Calculated properties

Q: What does DFT-PBE give for Lu2HfB6 [R-3m, rhombohedral] (remark: doubtful: it includes the strain energy of another functional's geometry)?
A: The alloy formation enthalpy from the P6/mmm parent compounds LuB2 and HfB2 is -2.313 meV per atom.